Calculated properties

Calculations on Ge1 S2 Sc3 in Immm with r2SCAN, harmonic, at constant volume yield a harmonic vibrational heat capacity at 298 K calculated with r2SCAN of 136.2 J/(mol K).